Calculated properties

compound	space group	method	result
Ti3Fe8Pt	P3m1, #156	r²SCAN	average QTAIM atomic volume of Ti 10.5 Å³; average QTAIM atomic volume of Fe 13.2 Å³; average QTAIM atomic volume of Pt 20.7 Å³
Y2CrAuC	P4/mmm, #123	r²SCAN	average QTAIM atomic volume of Y 15.2 Å³; average QTAIM atomic volume of Cr 16.2 Å³; average QTAIM atomic volume of Au 34.1 Å³; average QTAIM atomic volume of C 15.7 Å³
HfZrRh	P4/mmm, #123	r²SCAN	average QTAIM atomic volume of Hf 17.2 Å³; average QTAIM atomic volume of Zr 16.1 Å³; average QTAIM atomic volume of Rh 22.5 Å³
Ba2MgReN4	P21/m, #11	r²SCAN	average QTAIM atomic volume of Ba 24.3 Å³; average QTAIM atomic volume of Mg 5.8 Å³; average QTAIM atomic volume of Re 13.1 Å³; average QTAIM atomic volume of N 17.2 Å³
Cs5Au2HCl	Cmcm, #63	r²SCAN+rVV10	average QTAIM atomic volume of Cs 39.4 Å³; average QTAIM atomic volume of Au 48.6 Å³; average QTAIM atomic volume of H 18.8 Å³; average QTAIM atomic volume of Cl 36.5 Å³
C12H12Cl4N2O4	C2/c, #15	r²SCAN+rVV10	average QTAIM atomic volume of C 7.4 Å³; average QTAIM atomic volume of H 5.9 Å³; average QTAIM atomic volume of O 15.6 Å³; average QTAIM atomic volume of N 10.7 Å³; average QTAIM atomic volume of Cl 28.4 Å³
Nb6WIr	Amm2	r²SCAN	average QTAIM atomic volume of Nb 15.6 Å³; average QTAIM atomic volume of W 20.1 Å³; average QTAIM atomic volume of Ir 22.9 Å³
C14H24N2O16S2	P-1, #2	r²SCAN+rVV10	average QTAIM atomic volume of C 9.5 Å³; average QTAIM atomic volume of H 3.0 Å³; average QTAIM atomic volume of O 17.4 Å³; average QTAIM atomic volume of N 11.9 Å³; average QTAIM atomic volume of S 5.1 Å³
TaVMn2Fe2Ge2	P-4m2, #115	r²SCAN	average QTAIM atomic volume of Ta 14.9 Å³; average QTAIM atomic volume of V 10.9 Å³; average QTAIM atomic volume of Mn 12.1 Å³; average QTAIM atomic volume of Fe 12.9 Å³; average QTAIM atomic volume of Ge 17.0 Å³
PdPt7Cu4	P-3m1, #164	r²SCAN	average QTAIM atomic volume of Pd 14.2 Å³; average QTAIM atomic volume of Pt 16.1 Å³; average QTAIM atomic volume of Cu 10.7 Å³
LaEuRu4Si4	P4/mmm	r²SCAN	average QTAIM atomic volume of La 20.4 Å³; average QTAIM atomic volume of Eu 18.1 Å³; average QTAIM atomic volume of Ru 19.6 Å³; average QTAIM atomic volume of Si 14.9 Å³
KBeScSe3	Cmcm, #63	r²SCAN	average QTAIM atomic volume of K 21.6 Å³; average QTAIM atomic volume of Be 2.5 Å³; average QTAIM atomic volume of Sc 10.5 Å³; average QTAIM atomic volume of Se 36.9 Å³